Simulation summary

CaLaPt2Zn4 in Amm2 was studied in DFT (r2SCAN), where its electronic DOS at the Fermi energy equals 0.48 per eV per atom.
LaPt2Ag2 in #139 was studied in DFT (r2SCAN), where its electronic DOS at the Fermi energy equals 0.43 per eV per atom.
Within DFT (r2SCAN), VWRh2 in #123 is found to have an electronic DOS at the Fermi energy of 0.78 per eV per atom.
α-UB2C was studied in DFT (r2SCAN), where its electronic DOS at the Fermi energy equals 0.43 per eV per atom.
Y2ScRu in Imm2 was studied in DFT (r2SCAN), where its electronic DOS at the Fermi energy equals 0.86 per eV per atom.
Within DFT (r2SCAN), Y2Sc4In3C3 in #15 is found to have an electronic DOS at the Fermi energy of 0.50 per eV per atom.
Within DFT (r2SCAN), Pd6Cu3In in #11 is found to have an electronic DOS at the Fermi energy of 0.30 per eV per atom.
Within DFT (r2SCAN), V4WPt5 in #123 is found to have an electronic DOS at the Fermi energy of 0.76 per eV per atom.
Ba2HfIrO6 in #225 was studied in DFT (r2SCAN), where its electronic DOS at the Fermi energy equals 0.36 per eV per atom.
Ba2Fe2Si2C in #12 was studied in DFT (r2SCAN), where its electronic DOS at the Fermi energy equals 0.51 per eV per atom.
Within DFT (r2SCAN), Y5Si2Sb in #140 is found to have an electronic DOS at the Fermi energy of 0.71 per eV per atom.
Sr6Au2O in #14 was studied in DFT (r2SCAN), where its electronic DOS at the Fermi energy equals 0.64 per eV per atom.